| Formula | Space group | Theory | Remark | Result |
|---|---|---|---|---|
| monoclinic PdNi3Ge4 | #6 | DFT (PBE) | - | unit cell volume 117.2 Å³; number of atoms in the cell 8 |
| orthorhombic Ca3ZrSn2O9 | #65 | rigid-ion Morse (force field) | - | cell volume 399.8 Å³; number of formula units Z 2; volume per atom 13.33 Å³ |
| orthorhombic MnFeNi2 | #47 | MEAM (force field) | not the ground state | unit cell volume (4 atoms) 46.40 Å³ |
| LuSc3H4O4Se4 | Cm | hybrid DFT (HSE06) | - | unit-cell volume (Z = 2) 472.9 Å³ |